Calculations on scandium orthoniobate (ScNbO₄) (Cmmm) with CHGNet 0.3.0+D3(BJ) (machine-learned potential) yield a unit-cell volume of 144.6 Å³ and a number of formula units Z of 2.

Calculations on CeFeGa2 (Cmcm) with HSE12s (remark: doubtful: it relaxed to a cell whose proportions differ from the given one's by over 8%) yield a unit-cell volume (Z = 4) of 284.8 Å³ and a volume per atom of 17.80 Å³.